DFT results

With DFT-LDA, we obtain for CsCl-type LaMg a cell volume (2 atoms) of 59.70 Å³ and a volume per atom of 29.85 Å³. Calculations on tetragonal HgZnSSe [P4/mmm] with PET-OMat-S (machine-learned potential) yield a cell volume of 83.04 Å³, a number of formula units Z of 1 and a volume per atom of 20.76 Å³. Calculations on trigonal Co₂PtCu [P3̄m1] with DFT (r2SCAN) yield a cell volume of 439.6 Å³ and a number of formula units Z of 9. With r2SCAN+rVV10, we obtain for MgTlAlGeAs4 [I-4] a cell volume of 403.4 Å³, a number of atoms in the cell of 16 and a volume per atom of 25.21 Å³. Calculations on trigonal Ga₂AsSb [P3m1] with DFT (PBEsol) yield a cell volume of 307.2 Å³ and a number of formula units Z of 3. With DFT (r2SCAN), we obtain for tetragonal BaZnO₂ (barium zincate) [I4̄2d] a cell volume of 251.7 Å³ and a number of formula units Z of 4. With CHGNet 0.3.0+D3(BJ) (machine-learned potential), we obtain for CuCNS [P63mc] a cell volume (8 atoms) of 132.4 Å³. With DFT (PBE), we obtain for orthorhombic Hf₃Ti₅N₈ [Pmmm] a cell volume of 168.4 Å³ and a number of formula units Z of 1. With DFT (PBE), we obtain for VWSi4 [C2/m] a cell volume (Z = 2) of 159.2 Å³. With LAK, we obtain for CrCo3 [Pm-3m] a cell volume of 42.60 Å³, a number of atoms in the cell of 4 and a volume per atom of 10.65 Å³. Calculations on LiOH [P4/nmm] with PET-OMAD-S+D3(BJ) (machine-learned potential) yield a cell volume (Z = 2) of 48.66 Å³ and a volume per atom of 8.110 Å³. With DFT (r2SCAN), we obtain for tetragonal Sr₂CoGe₂O₇ [P4̄2₁m] a cell volume of 355.4 Å³, a number of atoms in the cell of 24 and a volume per atom of 14.81 Å³. Calculations on triclinic Co₁₆GeP₅ [P1̄] with DFT (PBE) yield a cell volume (22 atoms) of 236.5 Å³ and a volume per atom of 10.75 Å³. With DFT (r2SCAN), we obtain for delta′-LiAl₃ [Pm3̄m] a cell volume of 64.04 Å³, a number of formula units Z of 1 and a volume per atom of 16.01 Å³. Calculations on monoclinic Bi₃SbSeTe₅ [Cm] with PBE+D3(BJ) yield a cell volume (20 atoms) of 640.9 Å³. Calculations on orthorhombic K₂Ag₂SnSe₄ [C222] with r2SCAN+rVV10 yield a cell volume of 490.7 Å³, a number of formula units Z of 2 and a volume per atom of 27.26 Å³. Calculations on rhombohedral ordered Mg₀.₇₅Zn₀.₂₅Se [R3̄m] with WC yield a cell volume (hexagonal axes, 24 atoms) of 488.7 Å³. With PET-OMat-S (machine-learned potential), we obtain for tetragonal ordered SnS₀.₂Se₀.₈ [I4/m] a cell volume of 544.5 Å³, a number of atoms in the cell of 20 and a volume per atom of 27.23 Å³. With hybrid DFT (HSE06), we obtain for monoclinic Ca₄CuNi₃Si₈ [C2/m] a cell volume of 562.7 Å³ and a number of formula units Z of 2. With LAK, we obtain for fcc molybdenum a cell volume (4 atoms) of 66.45 Å³ and a volume per atom of 16.61 Å³. With DFT (r2SCAN), we obtain for orthorhombic YCoGa [Pnma] a cell volume of 218.3 Å³ and a number of atoms in the cell of 12. Calculations on V9Cr4 [R-3m] with PET-OMat-S (machine-learned potential) yield a cell volume (hexagonal axes) of 516.3 Å³ and a number of atoms in the cell of 39. With MACE-MPA-0+D3(BJ) (machine-learned potential), we obtain for In3Ga5TeSe7 [Cm] a cell volume of 876.4 Å³ and a number of formula units Z of 2. Calculations on tetragonal Cd₄MnTeSe₄ [I4̄] with r2SCAN+rVV10 yield a cell volume (Z = 2) of 575.2 Å³ and a volume per atom of 28.76 Å³.